Computed values

| crystal | symmetry | functional | field gradient Vzz (In) [×10²¹ V/m²] | field gradient's asymmetry (In) | quadrupole coupling size (In) [MHz] | highest NQR line (In) [MHz] |
|---|---|---|---|---|---|---|
| orthorhombic Y3Rh4In4 | #71 | r2SCAN meta-GGA | -9.25 | 0.02 | 173 | 28.8 |